At the r2SCAN+U level, Fe3V(PO4)4 (No. 6) shows an electron density of states mass of 5.4 m_e, an effective density of conduction states at 300 K of 3.2e+20 per cm³, a distance to the next conduction band of its spin of 0.02 eV, a hole mass of 16 m_e, a hole density of states mass of 7.3 m_e and an effective density of valence states at 300 K of 4.9e+20 per cm³.
At the r²SCAN level, Ba2Eu(AsO4)2 (No. 166) shows an electron density of states mass of 0.27 m_e, an effective density of conduction states at 300 K of 3.4e+18 per cm³, a distance to the next conduction band of its spin of 0.84 eV, a distance to the conduction bottom of the other spin of 0.12 eV, a hole density of states mass of 36 m_e and an effective density of valence states at 300 K of 5.4e+21 per cm³.
At the r2SCAN+rVV10 level, PtC4O2N2H10Cl2 (No. 2) shows an electron density of states mass of 5.4 m_e, an effective density of conduction states at 300 K of 3.2e+20 per cm³, a distance to the next conduction band of 0.36 eV, a hole mass of 4.6 m_e, a hole density of states mass of 6.0 m_e and an effective density of valence states at 300 K of 3.7e+20 per cm³.
According to r²SCAN, lautarite Ca(IO3)2 (P21/c) has an electron density of states mass of 4.7 m_e, an effective density of conduction states at 300 K of 2.5e+20 per cm³, a distance to the next conduction band of 0.00 eV, a hole mass of 3.3 m_e, a hole density of states mass of 3.4 m_e and an effective density of valence states at 300 K of 1.6e+20 per cm³.
According to r²SCAN, Cu2O (No. 63) has an electron density of states mass of 1.8 m_e, an effective density of conduction states at 300 K of 6.2e+19 per cm³, a distance to the next conduction band of 1.12 eV, a hole mass of 1.2 m_e, a hole density of states mass of 3.5 m_e and an effective density of valence states at 300 K of 1.6e+20 per cm³. Measurements on Cu2O (phase not stated) find a hole mass of 0.7 m_e (yellow exciton series valence band).
According to r2SCAN+rVV10, C15H21BrO2 (No. 4) has an electron density of states mass of 7.5 m_e, an effective density of conduction states at 300 K of 5.2e+20 per cm³, a distance to the next conduction band of 0.00 eV, a hole mass of 6.2 m_e, a hole density of states mass of 5.0 m_e and an effective density of valence states at 300 K of 2.8e+20 per cm³.
According to r2SCAN+rVV10, RbKSn2Bi2 (No. 156) has an electron density of states mass of 0.24 m_e, an effective density of conduction states at 300 K of 2.9e+18 per cm³, a distance to the next conduction band of 0.41 eV, a hole mass of 0.20 m_e, a hole density of states mass of 0.68 m_e and an effective density of valence states at 300 K of 1.4e+19 per cm³.
At the r2SCAN+rVV10 level, AgIn3P2Se2 (No. 115) shows an electron density of states mass of 0.068 m_e, an effective density of conduction states at 300 K of 4.5e+17 per cm³, a distance to the next conduction band of 1.30 eV, a hole mass of 0.70 m_e, a hole density of states mass of 1.7 m_e and an effective density of valence states at 300 K of 5.4e+19 per cm³.
At the r²SCAN level, RbGaH3 (Imm2) shows an electron density of states mass of 1.4 m_e, an effective density of conduction states at 300 K of 4e+19 per cm³, a distance to the next conduction band of 0.90 eV, a hole mass of 2.2 m_e, a hole density of states mass of 9.3 m_e and an effective density of valence states at 300 K of 7.1e+20 per cm³.
At the r²SCAN level, ordered Ba0.5Ca1.5Ge (No. 26) shows an electron density of states mass of 0.32 m_e, an effective density of conduction states at 300 K of 4.6e+18 per cm³, a distance to the next conduction band of 0.64 eV, a hole mass of 0.77 m_e, a hole density of states mass of 1.5 m_e and an effective density of valence states at 300 K of 4.6e+19 per cm³.
According to r2SCAN+rVV10, C5H4ClNO (No. 43) has an electron density of states mass of 5.2 m_e, an effective density of conduction states at 300 K of 2.9e+20 per cm³, a distance to the next conduction band of 0.00 eV, a hole mass of 19 m_e, a hole density of states mass of 17 m_e and an effective density of valence states at 300 K of 1.7e+21 per cm³.
According to r2SCAN+rVV10, BaCdGeSe4 (No. 40) has an electron density of states mass of 0.47 m_e, an effective density of conduction states at 300 K of 8e+18 per cm³, a distance to the next conduction band of 0.73 eV, a hole mass of 0.94 m_e, a hole density of states mass of 1.3 m_e and an effective density of valence states at 300 K of 3.9e+19 per cm³.
At the r²SCAN level, Mg3HgO4 (Pmn21) shows an electron density of states mass of 0.33 m_e, an effective density of conduction states at 300 K of 4.8e+18 per cm³, a distance to the next conduction band of 2.14 eV, a hole mass of 2.0 m_e, a hole density of states mass of 7.4 m_e and an effective density of valence states at 300 K of 5e+20 per cm³.
According to r²SCAN, KCaAl2F9 (C2221) has an electron density of states mass of 0.57 m_e, an effective density of conduction states at 300 K of 1.1e+19 per cm³, a distance to the next conduction band of 0.06 eV, a hole density of states mass of 20 m_e, an effective density of valence states at 300 K of 2.2e+21 per cm³ and a distance to the next valence band of 0.00 eV.
According to r²SCAN, LiAcBe2H8 (P-3) has an electron density of states mass of 2.3 m_e, an effective density of conduction states at 300 K of 8.6e+19 per cm³, a distance to the next conduction band of 0.00 eV, a hole mass of 1.4 m_e, a hole density of states mass of 4.9 m_e and an effective density of valence states at 300 K of 2.7e+20 per cm³.
According to r²SCAN, Ag2AsS2 (No. 7) has an electron density of states mass of 0.55 m_e, an effective density of conduction states at 300 K of 1e+19 per cm³, a distance to the next conduction band of 0.41 eV, a hole mass of 1.3 m_e, a hole density of states mass of 1.9 m_e and an effective density of valence states at 300 K of 6.3e+19 per cm³.
According to r2SCAN+rVV10, NdSmGeI2 (No. 156) has an electron density of states mass of 1.0 m_e, an effective density of conduction states at 300 K of 2.6e+19 per cm³, a distance to the next conduction band of 2.49 eV, a hole mass of 1.0 m_e, a hole density of states mass of 2.0 m_e and an effective density of valence states at 300 K of 6.9e+19 per cm³.
According to r2SCAN+rVV10, C18H14N2O3S (P-1) has an electron density of states mass of 6.3 m_e, an effective density of conduction states at 300 K of 4e+20 per cm³, a distance to the next conduction band of 0.15 eV, a hole mass of 14 m_e, a hole density of states mass of 9.5 m_e and an effective density of valence states at 300 K of 7.3e+20 per cm³.
At the r2SCAN+rVV10 level, InAl4Se7 (No. 31) shows an electron density of states mass of 3.9 m_e, an effective density of conduction states at 300 K of 1.9e+20 per cm³, a distance to the next conduction band of its spin of 0.00 eV, a hole mass of 6.1 m_e, a hole density of states mass of 7.0 m_e and an effective density of valence states at 300 K of 4.6e+20 per cm³.
At the r2SCAN+U+rVV10 level, RbRhVCl6 (No. 149) shows an electron density of states mass of 13 m_e, an effective density of conduction states at 300 K of 1.1e+21 per cm³, a distance to the next conduction band of its spin of 0.01 eV, a distance to the conduction bottom of the other spin of 0.04 eV, a hole density of states mass of 18 m_e and an effective density of valence states at 300 K of 2e+21 per cm³.
At the r2SCAN+rVV10 level, Ra3Sb2S8 (No. 164) shows an electron density of states mass of 0.52 m_e, an effective density of conduction states at 300 K of 9.4e+18 per cm³, a distance to the next conduction band of 0.47 eV, a hole mass of 1.1 m_e, a hole density of states mass of 2.0 m_e and an effective density of valence states at 300 K of 7.2e+19 per cm³.
At the r²SCAN level, K2U2O7 (P21/c) shows an electron density of states mass of 10 m_e, an effective density of conduction states at 300 K of 8.2e+20 per cm³, a distance to the next conduction band of 0.00 eV, a hole mass of 3.3 m_e, a hole density of states mass of 3.4 m_e and an effective density of valence states at 300 K of 1.5e+20 per cm³.
According to r2SCAN+rVV10, Cs2KGaCl6 (No. 225) has an electron density of states mass of 0.58 m_e, an effective density of conduction states at 300 K of 1.1e+19 per cm³, a distance to the next conduction band of 2.34 eV, a hole mass of 3.1 m_e, a hole density of states mass of 10 m_e and an effective density of valence states at 300 K of 8.4e+20 per cm³.
At the r2SCAN+rVV10 level, K2MnP2S6 (No. 14) shows an electron density of states mass of 5.9 m_e, an effective density of conduction states at 300 K of 3.6e+20 per cm³, a distance to the next conduction band of its spin of 0.00 eV, a hole mass of 4.4 m_e, a hole density of states mass of 3.9 m_e and an effective density of valence states at 300 K of 1.9e+20 per cm³.
According to r²SCAN, CsSb4F13 (I-4) has an electron density of states mass of 3.8 m_e, an effective density of conduction states at 300 K of 1.8e+20 per cm³, a distance to the next conduction band of 0.43 eV, a hole mass of 6.2 m_e, a hole density of states mass of 6.3 m_e and an effective density of valence states at 300 K of 4e+20 per cm³.
According to r2SCAN+U, Ni2(SO4)3 (R-3) has an electron density of states mass of 13 m_e, an effective density of conduction states at 300 K of 1.1e+21 per cm³, a distance to the next conduction band of its spin of 0.00 eV, a hole mass of 7.7 m_e, a hole density of states mass of 13 m_e and an effective density of valence states at 300 K of 1.2e+21 per cm³.
According to r²SCAN, Cs2Ag3CeF12 (No. 5) has an electron density of states mass of 6.9 m_e, an effective density of conduction states at 300 K of 4.5e+20 per cm³, a distance to the next conduction band of its spin of 0.19 eV, a hole mass of 5.3 m_e, a hole density of states mass of 5.2 m_e and an effective density of valence states at 300 K of 3e+20 per cm³.
At the r2SCAN+rVV10 level, RbYZnSe3 (Cmcm) shows an electron density of states mass of 0.92 m_e, an effective density of conduction states at 300 K of 2.2e+19 per cm³, a distance to the next conduction band of 0.24 eV, a hole mass of 0.66 m_e, a hole density of states mass of 1.1 m_e and an effective density of valence states at 300 K of 2.9e+19 per cm³.
According to r²SCAN, Ti2NiPtGe2 (No. 6) has an electron density of states mass of 1.6 m_e, an effective density of conduction states at 300 K of 5.1e+19 per cm³, a distance to the next conduction band of 0.32 eV, a hole mass of 1.8 m_e, a hole density of states mass of 2.9 m_e and an effective density of valence states at 300 K of 1.3e+20 per cm³.
At the r²SCAN level, Mg3NpZr2N6 (C2/m) shows an electron density of states mass of 0.67 m_e, an effective density of conduction states at 300 K of 1.4e+19 per cm³, a distance to the next conduction band of its spin of 0.15 eV, a hole mass of 6.2 m_e, a hole density of states mass of 9.0 m_e and an effective density of valence states at 300 K of 6.7e+20 per cm³.
At the r2SCAN+rVV10 level, C20H14N4 (No. 2) shows an electron density of states mass of 6.6 m_e, an effective density of conduction states at 300 K of 4.3e+20 per cm³, a distance to the next conduction band of 1.30 eV, a hole mass of 3.7 m_e, a hole density of states mass of 4.3 m_e and an effective density of valence states at 300 K of 2.2e+20 per cm³.
At the r2SCAN+rVV10 level, cubic CsSnBr3 (Pm-3m) shows an electron density of states mass of 0.76 m_e, an effective density of conduction states at 300 K of 1.7e+19 per cm³, a distance to the next conduction band of 0.00 eV, a hole mass of 0.054 m_e, a hole density of states mass of 0.048 m_e and an effective density of valence states at 300 K of 2.6e+17 per cm³.